DFT results

We ran r2SCAN+rVV10 on GdMnSe3Tl (space group Cmcm) and found that its average Bader charge of Tl is 0.61 e, its average Bader charge of Gd is 1.83 e, its average Bader charge of Mn is 1.01 e and its average Bader charge of Se is -1.15 e.
We ran SevenNet-0 (machine-learned potential) on a niobium substitutional on titanium in NiAs-type titanium monoselenide (1 in every 18 substituted) and found that its ΔE_sub is 0.86 eV.
When Sc6PdIn3 (space group P21/m) is calculated with r2SCAN meta-GGA, the N_3d(E_F) of Sc in states/(eV·Sc atom) is 0.91, the N_4d(E_F) of Pd in states/(eV·Pd atom) is 0.18, the N_5s(E_F) of In in states/(eV·In atom) is 0.023 and the N_5p(E_F) of In in states/(eV·In atom) is 0.32.
We ran PET-OMat-S+D3(BJ) (machine-learned potential) on 3R-MoS2 (space group R3m) (+2.4% shear strain between [1-100] and [0001]) and found that its lowest optical-branch frequency at the BZ center (negative for an imaginary mode) is 283.1 cm-1.
When Ag3Cs3S8Ta2 (space group C2) is calculated with r2SCAN+rVV10, the second-order elastic constant C44 is 8.1 GPa, the second-order elastic constant C55 is 8.6 GPa, the second-order elastic constant C66 is 8.0 GPa, the second-order elastic constant C15 is 1.2 GPa, the second-order elastic constant C25 is -0.8 GPa and the second-order elastic constant C35 is 2.2 GPa.
When Ba2MnPd4As3 (space group P-4m2) is calculated with r2SCAN meta-GGA, the bulk resistivity times mean free path along the axis where the product is largest is 56.3 ×10⁻¹⁶ Ω m².
When AgCl6CsY (space group C2) is calculated with HSE06 hybrid DFT, the calculated band-gap energy is 1.63 eV.
We ran r2SCAN meta-GGA on AuBa2O6Ta (space group P2_1/m) and found that its theoretical density is 8.27 g/cm³, its ΔE vs. competing phases is 77 meV per atom and its atomisation energy per atom is 5.70 eV/atom.
When AgInPo4Zn2 (space group I-42m) is calculated with r2SCAN meta-GGA (remark: without scattering by electrons), the phononic thermal conductivity κ_ph parallel to the crystallographic a axis at 300 K from the BTE at the r2SCAN level is 2.07 W/m-K, the phonon thermal conductivity along b at 300 K from r²SCAN Boltzmann transport calculations is 2.07 W/m-K, the c-axis κ_lat at 300 K from first-principles Boltzmann transport (r²SCAN) is 1.76 W/m-K, the direction-averaged phonon thermal conductivity of the isotopically pure crystal at 300 K from the Boltzmann transport equation with r2SCAN is 1.98 W/m-K and the maximum directional lattice thermal conductivity at 300 K from the Boltzmann transport equation with r2SCAN is 2.07 W/m-K.
We ran r2SCAN with HSE06 band edges on a chlorine substitutional on fluorine in zirconium tetrafluoride (space group P2_1/c) (Wyckoff 4e, fractional coordinates (0.14, 0.66, 0.52), defect formation energy minimized over allowed chemical potentials) (remark: further charges may be stable) and found that its defect formation energy ΔH_D,q (q = +4, E_F = E_V) is -5.48 eV, its defect formation energy ΔH_D,q (q = +3, E_F = E_V) is -4.55 eV, its defect formation energy ΔH_D,q (q = +2, E_F = E_V) is -3.73 eV, its defect formation energy ΔH_D,q (q = +1, E_F = E_V) is -1.58 eV and its defect formation energy ΔH_D,q (q = 0, E_F = E_V) is 0.76 eV.
We ran r2SCAN+rVV10 on Sr3SnN (space group Pm-3m) (remark: the magnetic order is undecided) and found that its magnetization M is 0.08 μB/atom.
When Ge–Si–Sb–S glass (18 at.% Ge, 20 at.% Si, 6 at.% Sb and 56 at.% S) is calculated with r2SCAN+D3 (remark: a learned potential made the glass), the formation energy per atom (ΔE_f) is -0.415 eV/atom.